First-principles data

compound  symmetry  method  hydrostatic piezoelectric charge coefficient [pC/N]  lowest eigenvalue of the piezoelectric strain tensor d_3jk (field along polar axis 3) [pC/N]  largest shear piezoelectric strain constant [pC/N]  maximum thickness-shear electromechanical coupling coefficient k² [%]
Ti2BaO5  #5  DFT-r2SCAN  3.9  -4.5  10.4  2.3